Computed values

According to HSE06, C4H10O6Zn in C2/c has a calculated minimum direct band gap of 6.98 eV and a calculated E_g (with SOC) of 6.97 eV.